DFT results

| formula | symmetry | method | result |
|---|---|---|---|
| PbSnAu₆Rb₂ | R3m | r²SCAN | volume of the conventional unit cell (hexagonal axes) 873.5 Å³; number of atoms in the cell 30; volume per atom 29.12 Å³ |
| Y3MnO | P4/mbm | r²SCAN | volume of the conventional unit cell 215.7 Å³; number of formula units Z 2 |
| Ga2Y3N5 | C2/m | SevenNet-l3i5 (machine-learned potential) | volume of the conventional unit cell 265.4 Å³; number of atoms in the cell 20 |
| In₅RuSc | P4/mmm | HSE | volume of the conventional unit cell 152.7 Å³; number of atoms in the cell 7; volume per atom 21.81 Å³ |
| ReBeCa₂N₄ | I-4 | r²SCAN+rVV10 | volume of the conventional unit cell (Z = 2) 200.0 Å³ |
| W₂Ta₂HfC₅ | P6₃/mmc | r²SCAN | volume of the conventional unit cell (20 atoms) 222.0 Å³; volume per atom 11.10 Å³ |
| W₈FeLu₇O₃₂ | P1 | r²SCAN+U | volume of the conventional unit cell 566.4 Å³; number of atoms in the cell 48 |
| Rh2GeSi | Pmn21 | GGA-PBE | volume of the conventional unit cell 118.0 Å³; number of formula units Z 2 |
| ordered Cd₀.₈Zn₀.₂S₀.₈Se₀.₂ | Imm2 | HSE | volume of the conventional unit cell (20 atoms) 498.9 Å³ |
| Bi₂SrBaO₂Te₃ | Cm | MACE-MPA-0 (machine-learned potential) | volume of the conventional unit cell (18 atoms) 549.9 Å³ |
| WTaSe₃S | Pm | HSE06+D3(BJ) | volume of the conventional unit cell 113.6 Å³; number of atoms in the cell 6 |
| InLuOSe₂ | P4/nmm | GGA-PBEsol | volume of the conventional unit cell 202.2 Å³; number of formula units Z 2; volume per atom 20.22 Å³ |
| Bi₂Sr₄S | I4/mmm | r²SCAN+rVV10 | volume of the conventional unit cell 524.4 Å³; number of atoms in the cell 14 |
| VHfO₄ | P2/c | r²SCAN+U | volume of the conventional unit cell 123.4 Å³; number of atoms in the cell 12 |
| AgNaC₂ | P4/mmm | MS-PBEl | volume of the conventional unit cell 77.76 Å³; number of formula units Z 1 |
| Sc₄Y | I4/m | PET-OMAD-S (machine-learned potential) | volume of the conventional unit cell (Z = 2) 248.9 Å³ |
| Zr3TiB2 | Cm | r²SCAN | volume of the conventional unit cell 191.8 Å³; number of atoms in the cell 12 |
| Sr₆CaZrB₆O₁₈ | R-3 | HSE | volume of the conventional unit cell (hexagonal axes, 96 atoms) 1255 Å³; volume per atom 13.07 Å³ |
| CuCa₄ | Cmcm | r²SCAN | volume of the conventional unit cell (20 atoms) 707.4 Å³ |
| BaSr3H4N4 | Imm2 | r²SCAN | volume of the conventional unit cell 380.1 Å³; number of atoms in the cell 24; volume per atom 15.84 Å³ |
| ZnMgPb₂Se₄ | Pmmm | vdW-DF2 | volume of the conventional unit cell 228.0 Å³; number of formula units Z 1 |
| GaCuV₂ | P4/mmm | HISS | volume of the conventional unit cell (Z = 1) 51.36 Å³ |
| GaZn₂Y₉ | Cmmm | SG4 | volume of the conventional unit cell 644.8 Å³; number of formula units Z 2; volume per atom 26.87 Å³ |
| Mn6Co13Ga4Al9 | R-3m | r²SCAN | volume of the conventional unit cell (hexagonal axes, 96 atoms) 1164 Å³ |